Simulation summary

Formula; Space group; Case; Theory; Remark; Result
Al2O3; R-3c; N migration by the interstitial mechanism, corundum, charge -3; DFT-r2SCAN; -; barrier to long-range migration in three dimensions 2.48 eV
CaLa2GeO; P4/mmm, no. 123; fixed CaLa2SnO cell; optB88-vdW; -; density of states within about 0.2 eV of the Fermi energy 0.925 states/eV per atom
orthorhombic SiSe2(110) contacted by fcc Au(100); -; -; r2SCAN+rVV10 with HSE06 band edges; this method failed a lab check: a barrier's change between two metals on one substrate; "barrier height ΦBn 0.513 eV; barrier height ΦBp 2.14 eV"
Cu3TaSe2S2; Cmm2, no. 35; -; DFT-r2SCAN; signs depend on the cell's orientation; "nonlinear optical coefficient d31 9.24 pm/V; nonlinear optical coefficient d32 -6.79 pm/V; nonlinear optical coefficient d33 -5.99 pm/V"
BaAlSi5O2N7; P1, no. 1; at a temperature of 300 K; DFT-r2SCAN; -; "lattice heat conductivity 7.0 W/m-K; κL (isotopically pure) 7.0 W/m-K; lattice thermal conductivity κL for 100 nm grains 5.9 W/m-K; lattice thermal diffusivity 3.5 mm²/s; isochoric heat capacity per unit volume 1.99 MJ/(m³ K); heat-capacity-weighted anharmonic linewidth-to-frequency ratio in percent 0.92"
TlFeH6; R-3; -; DFT-PBEsol; not the ground state; ΔHf 0.4 eV atom⁻¹
Ge3Si3N8; R3; +1.5% uniaxial strain along [0001]; DFT-HSE06; -; avg. transverse strain εT -0.282 %
F-43m NiMnSb(110) on Fddd Ag2SO4(011); -; -; r2SCAN+rVV10 with HSE06 band edges; this method failed a lab check: a barrier's change between two metals on one substrate; "barrier height ΦBn 1.01 eV; barrier height ΦBp 2.16 eV"
SrMg12; I4/mmm, no. 139; -; DFT-r2SCAN; -; cell volume per atom 25 Å3/atom
Y6In2CO; Fm-3m; -; DFT-r2SCAN; -; "plasma frequency 3.04 eV; √⟨v_F²⟩ 4.40 ×10⁵ m/s; ρ·λ 23.4 ×10⁻¹⁶ Ω m²"
Ti2Zn2InGa; P-6m2, no. 187; -; DFT-PBEsol; doubtful; ρ(300 K) 46 micro-ohm cm
Co3Pt4Cu5; P3m1; -; PET-OMat-S (machine-learned potential); -; cell volume per atom 13 Å3/atom
BaIr2In5(100) slab; Immm, no. 71; 10.9 Å thin film; DFT-r2SCAN; -; work function 3.8 eV
CaMn4Al8; I4/mmm, no. 139; -; DFT-r2SCAN; -; "shear modulus μ 68.4 GPa; E-modulus 160 GPa; Poisson coefficient 0.17; ρ_calc 3.81 g/cm³; modulus of hydrostatic compression 81.4 GPa; universal anisotropy index A^U 0.16"
Na6Sr3P4S16; R3m, no. 160; -; DFT-r2SCAN; -; "energy above hull (E_hull) 3 meV atom⁻¹; cohesive energy 3.73 eV atom⁻¹; ρ_calc 2.57 g/cm³"
β-Al0.5In0.25Ga1.25O3/β-Al0.25In0.25Ga1.5O3 on β-Ga2O3(001); -; -; a dielectric-dependent hybrid + SOC; this method failed a lab check: barrier for holes; valence band offset ΔEv (positive if lower in β-Al0.25In0.25Ga1.5O3) 0.058 eV
Ni8Ge; I4/mmm; -; DFT-r2SCAN; -; "wavenumber shift per unit pressure of the highest-lying mode 2.7 cm-1/GPa; mode gamma of the highest-energy phonon 2.05; lowest Grüneisen parameter among modes from 50 cm-1 upward 1.84; bulk modulus of elasticity 206 GPa"
CaTh2Bi3; Immm, no. 71; -; r2SCAN+rVV10; -; B0 61 GPa
Na2BiAcF8; Pmmm, no. 47; -; r2SCAN shifted to the HSE06 gap + SOC; -; "absorption threshold for vertical transitions at α = 1 μm⁻¹ 5.92 eV; calculated optical absorption onset relative to Eg 0.55 eV; absorption threshold for vertical transitions at α = 10 μm⁻¹ 5.92 eV; absorption coefficient at 589 nm from direct transitions 0.00 per μm; limiting efficiency of a 0.5-micrometre-thick solar cell based on the direct absorption spectrum 0.0 %"
La2CoIr3Si4; P-4m2, no. 115; -; DFT-r2SCAN; -; calculated VBM–CBM gap 0.0 eV
MgCu4; I4/m, no. 87; -; DFT-r2SCAN; -; "mean net atomic charge of Mg from Bader analysis 1.59 e; mean net atomic charge of Cu from Bader analysis -0.40 e"
orthorhombic Cu3Sn(100)/foordite SnNb2O6(100) interface; -; -; r2SCAN+rVV10; -; "closest atomic contact across the interface 2.62 angstrom; interface dipole potential 0.94 eV"
stannite-type CuZn2InSe4; -; Cr_Zn, in the growth environment that most promotes this defect; r2SCAN with HSE06 band edges; -; energy of defect formation with the Fermi level at the gap centre 1.04 eV
Cs2RbRhF6; R-3; +0.75% shear strain between [11-20] and [0001]; PET-MAD-S 1.6 (machine-learned potential); doubtful; "E_strain 0.073 meV atom⁻¹; τ 0.197 GPa"